First-principles data

At the r2SCAN level, Ce$_2$Ni$_3$RuAl$_2$ (P3m1) shows a cell volume of 136.0 Å³ and a number of atoms in the cell of 8.

According to PET-OMat-S (machine-learned potential), orthorhombic Cr$_2$B has a cell volume of 452.4 Å³ and a number of formula units Z of 16.

According to r2SCAN+rVV10, Sc$_3$Te$_4$I (Cm) has a cell volume of 500.8 Å³ and a number of formula units Z of 2.

According to r2SCAN+rVV10, MgNi$_2$In (P6$_3$/mmc) has a cell volume (Z = 2) of 118.7 Å³ and a volume per atom of 14.84 Å³.